{"compound": "Ga4Se3S", "space_group": "Cm", "system": "nanosheet, 1 ML", "method": "r²SCAN+D3(BJ)", "electron band mass [m_e]": 0.28}
{"compound": "CdAg2O4", "space_group": "I41/a", "method": "GGA-PBEsol", "electron band mass [m_e]": 2.78}
{"compound": "AlGa3P2Sb2", "space_group": "Pmm2", "method": "HSE", "remark": "doubtful", "electron band mass [m_e]": 0.17}
{"compound": "Hg2MgSe2S", "space_group": "Cmc21", "method": "r²SCAN+rVV10", "electron band mass [m_e]": 0.11}
{"compound": "In2NaCsO2", "space_group": "Cm", "method": "GGA-PBEsol", "electron band mass [m_e]": 0.41}
{"compound": "PdCdNa2Cl6", "space_group": "P1", "method": "r²SCAN+rVV10", "electron band mass [m_e]": 4.50}
{"compound": "GaScTe3", "space_group": "Cmc21", "method": "r²SCAN+D3(BJ)", "electron band mass [m_e]": 0.34}
{"compound": "Ca2CN2O", "space_group": "R-3m", "method": "MS1", "electron band mass [m_e]": 0.82}